crystal, space group, theory, result
tetragonal Ni6GaSi, "P4/mmm, tetragonal", SevenNet-l3i5 (machine-learned potential), unit cell volume 88.66 Å³; number of formula units Z 1
tetragonal BePbZnCdS4, "I-4, tetragonal", r2SCAN meta-GGA, unit-cell volume 352.5 Å³; number of formula units Z 2; volume per atom 22.03 Å³
tetragonal GeSb2Se4, "I-4m2, tetragonal", DFT (PBEsol), unit-cell volume (Z = 2) 355.6 Å³; volume per atom 25.40 Å³
InSe, R3m, HSE06+D3, unit cell volume (hexagonal axes) 337.3 Å³; number of atoms in the cell 12; volume per atom 28.11 Å³
hexagonal CdSi4P4Cl2, "P63mc, hexagonal", r2SCAN+rVV10, cell volume V (Z = 2) 473.0 Å³
trigonal Y3ScIn4Al4N12, "P3m1, trigonal", r2SCAN meta-GGA, unit cell volume (Z = 1) 278.2 Å³
trigonal Pd2Ga3, "P-3m1, trigonal", HSE12s, conventional cell volume (5 atoms) 81.05 Å³
trigonal CaAl2SiSn, "P3m1, trigonal", r2SCAN meta-GGA, volume of the conventional unit cell 117.8 Å³; number of formula units Z 1
tetragonal NbPt2, "I4/mmm, tetragonal", r2SCAN meta-GGA, cell volume 97.41 Å³; number of atoms in the cell 6; volume per atom 16.24 Å³
orthorhombic B4COCl6, "Pnma, orthorhombic", rev-vdW-DF2, unit-cell volume (Z = 4) 1042 Å³; volume per atom 21.71 Å³
tetragonal ordered In0.5Al0.5Bi, "I-42d, tetragonal", PET-MAD-S 1.6 (machine-learned potential), cell volume 562.4 Å³; number of atoms in the cell 16; volume per atom 35.15 Å³
triclinic C16H10ZnN4O2, "P-1, triclinic", rVV10, cell volume V (33 atoms) 325.6 Å³